Simulation summary

r²SCAN predicts that the (001) face of orthorhombic YPtGe (space group #62) (PtGe-terminated, with Y beneath) has an azimuthally averaged tensile surface stress of 1.9 N/m.